DFT results

| formula | symmetry | functional | result |
|---|---|---|---|
| Y2CoSb | P2_1/m | r²SCAN | elastic constant (C44) 54.2 GPa; elastic constant (C55) 37.6 GPa; elastic constant (C66) 45.3 GPa; elastic constant (C15) -7.1 GPa; elastic constant (C25) 4.6 GPa; elastic constant (C35) -2.8 GPa |
| C12H22N10O8 | P-1 | r2SCAN+rVV10 | elastic constant (C11) 40.2 GPa; elastic constant (C12) 21.4 GPa; elastic constant (C13) 20.8 GPa; elastic constant (C22) 23.2 GPa; elastic constant (C23) 13.3 GPa; elastic constant (C33) 56.3 GPa |